crystal & symmetry & case & functional & result & lab value \\
\hline
AuK$_{3}$S$_{2}$ & R32 & - & DFT (r2SCAN) & lowest Γ-point phonon frequency excluding acoustic modes (imaginary reported as negative) -31.87 cm^-1 & - \\
Al$_{4}$CO$_{4}$ & Cmc2$_{1}$ & ε_[010] = +1%, uniaxial & DFT (r2SCAN) & lowest Γ-point phonon frequency excluding acoustic modes (imaginary reported as negative) 157.5 cm^-1; average ε$_{∞}$ 3.138; isotropically averaged refractive index n(λ → ∞) 1.771 & unstrained Al4CO4 (orthorhombic): refractive index = 1.985 (at 589 nm, least principal value) \\
ordered GaSe$_{0.5}$S$_{0.5}$ & P3m1 & - & vdW-DF2 & lowest Γ-point phonon frequency excluding acoustic modes (imaginary reported as negative) 19.65 cm^-1 & - \\
InTl$_{2}$Rb$_{3}$O$_{6}$ & C2/m & - & MACE-MPA-0 (machine-learned potential) & lowest Γ-point phonon frequency excluding acoustic modes (imaginary reported as negative) 62.43 cm^-1 & - \\
A15 IrMo$_{3}$ & - & - & DFT-PBEsol & lowest Γ-point phonon frequency excluding acoustic modes (imaginary reported as negative) 89.09 cm^-1 & - \\
ScI$_{3}$ & R$\bar{3}$ & +3% biaxial strain parallel to (0001) & r2SCAN+D3(BJ) & lowest Γ-point phonon frequency excluding acoustic modes (imaginary reported as negative) 41.96 cm^-1 & - \\
Ti$_{6}$O & P$\bar{3}$1m & ε_[11$\bar{2}$0] = +2%, uniaxial & hybrid DFT (HSE06) & lowest Γ-point phonon frequency excluding acoustic modes (imaginary reported as negative) 172.2 cm^-1 & - \\
Sc$_{6}$Mg$_{2}$O & Fm$\bar{3}$m & - & MACE-MPA-0 (machine-learned potential) & lowest Γ-point phonon frequency excluding acoustic modes (imaginary reported as negative) 73.76 cm^-1 & - \\
CuBaAsF & P4/nmm & - & PET-MAD-S 1.6 (machine-learned potential) & lowest Γ-point phonon frequency excluding acoustic modes (imaginary reported as negative) -54.75 cm^-1 & - \\
YSi2 & P6/mmm & -0.8% uniaxial strain along [0001] & PET-MAD-S 1.6 (machine-learned potential) & lowest Γ-point phonon frequency excluding acoustic modes (imaginary reported as negative) 178.6 cm^-1 & - \\
BaMgS2O8 & R-3 & +2.4% biaxial strain in the (10-10) plane & DFT (r2SCAN) & lowest Γ-point phonon frequency excluding acoustic modes (imaginary reported as negative) 81.67 cm^-1; average ε$_{∞}$ 2.592; isotropically averaged refractive index n(λ → ∞) 1.610 & - \\
anatase TiO2 & I41/amd & +4.5% shear strain between [100] and [001] & DFT (r2SCAN) & lowest Γ-point phonon frequency excluding acoustic modes (imaginary reported as negative) 137.1 cm^-1 & - \\